DFT results

VAl3O6 (R3) by DFT (PBE) → unit cell volume (hexagonal axes, Z = 3) 275.2 Å³
tetragonal PbSnZnS$_{3}$ (I4mm) by DFT (PBEsol) → cell volume V (Z = 2) 271.2 Å³
Zn4S2SeTe (I-4) by DFT (PBEsol) → cell volume 351.1 Å³, number of formula units Z 2
tetragonal LaCePt$_{8}$In$_{2}$ (P$\bar{4}$m2) by r²SCAN+rVV10 → cell volume 221.9 Å³, number of formula units Z 1, volume per atom 18.49 Å³
monoclinic Hf$_{5}$NbC$_{5}$ (C2/m) by r2SCAN meta-GGA → cell volume V (22 atoms) 292.4 Å³, volume per atom 13.29 Å³
LiZrPdGa (F-43m) by SOGGA → volume of the unit cell 243.3 Å³, number of formula units Z 4
cubic CaAuSb (F$\bar{4}$3m) by r²SCAN+rVV10 → cell volume (Z = 4) 304.9 Å³
tetragonal Ce$_{4}$TeSe$_{3}$F$_{4}$ (I4mm) by DFT (PBEsol) → cell volume V 472.7 Å³, number of atoms in the cell 24
monoclinic PbSe$_{3}$ (P2$_{1}$/m) by r²SCAN+rVV10 → unit cell volume 236.2 Å³, number of formula units Z 2, volume per atom 29.52 Å³
orthorhombic Ti$_{3}$Ir$_{2}$PdGaAl$_{2}$ (Amm2) by r2SCAN meta-GGA → unit-cell volume (18 atoms) 274.1 Å³
rhombohedral MgIn$_{2}$Se$_{4}$ (magnesium indium selenide) (R$\bar{3}$m) by r²SCAN+rVV10 → unit cell volume (hexagonal axes, 21 atoms) 569.9 Å³, volume per atom 27.14 Å³
rhombohedral ScBN$_{2}$ (R3m) by MACE-MPA-0 (machine-learned potential) → conventional cell volume (hexagonal axes, 12 atoms) 122.6 Å³